## BaPtAuSb$_{2}$ (space group P2$_{1}$/m)
r²SCAN+rVV10 results
imaginary part of the interband dielectric function at 3 eV: 11
imaginary part of the interband dielectric function at 5 eV: 7.9